DFT results

formula  theory  remark  valence offset (film less substrate) [eV]  conduction offset (film less substrate) [eV]
cubic beryllium sulfide (110) on top of cubic yttrium dititanate (110)  r²SCAN+rVV10 with HSE06 band edges  -  1.23  0.806
P3221 SiO2(10-10) on Pnma GdGaO3(110)  r²SCAN+rVV10 with HSE06 band edges  4f levels left out  -0.802  1.24
hexagonal InGaO3(0001) on top of monoclinic magnesium metavanadate (10-1)  r²SCAN+rVV10 with HSE06 band edges  -  -0.07  -0.76
rhombohedral germanium telluride (11-20) on top of cubic strontium oxide (100)  r²SCAN+rVV10 with HSE06 band edges  -  0.718  -3.35
hexagonal magnesium telluride (11-20) on top of tetragonal tungsten trioxide (001)  r²SCAN+rVV10 with HSE06 band edges  -  1.89  3.34
I-4 ZnAl2Se4(001) on P4/nmm AgLaOS(001)  r²SCAN+rVV10 with HSE06 band edges  -  -0.50  0.33
rhombohedral SrNiF6(11-20) on top of rhombohedral sodium yttrium sulfide (0001)  r²SCAN+rVV10 with HSE06 band edges  -  -3.06  -2.41
tetragonal magnesium fluoride (100) on top of cubic gadolinium oxide (110)  r²SCAN+rVV10 with HSE06 band edges  4f levels left out  -3.67  0.57
P63mc CdS(0001)A on P-3m1 MgI2(0001)  r²SCAN+rVV10 with HSE06 band edges  -  1.11  -0.835
I-42d ZnSnSb2(110) on F-43m InSb(110)  r²SCAN+rVV10 with HSE06 band edges  not checked against measurements  0.06  0.34
orthorhombic potassium niobate (010) on top of tetragonal copper gallium diselenide (110)  r²SCAN+rVV10 with HSE06 band edges  -  -3.08  -1.15
cubic SiGe(110) on top of loellingite iron diarsenide (010)  r²SCAN+rVV10 with HSE06 band edges  -  0.48  0.16